{"formula": "TaMn2Na3Se6", "sg": "#12", "xc": "r2SCAN meta-GGA", "m*_DOS (electrons) [m_0]": 2.2, "effective conduction band density of states (300 K) [per cm³]": 8e+19, "E(next same-spin CB) − E(lowest CB) [eV]": 0.33, "hole effective mass m_h* [m_0]": 0.71, "DOS effective mass m*_DOS (holes) [m_0]": 0.70, "valence-band effective DOS at 300 K [per cm³]": 1.5e+19}
{"formula": "TiRhF6", "sg": "#2", "xc": "r2SCAN+U", "stiffness matrix element C45 [GPa]": -1.0, "stiffness matrix element C46 [GPa]": 10.4, "stiffness matrix element C56 [GPa]": 22.3}
{"formula": "Ga2SeS2", "sg": "#44", "xc": "r2SCAN meta-GGA", "average atomic basin volume of gallium from Bader analysis [Å^3]": 13.3, "average atomic basin volume of selenium from Bader analysis [Å^3]": 32.6, "average atomic basin volume of sulfur from Bader analysis [Å^3]": 27.8}
{"formula": "BiInCdMg", "sg": "#47", "xc": "GGA-PBEsol", "lowest Γ-point phonon frequency excluding acoustic modes (imaginary reported as negative) [cm⁻¹]": 12.31}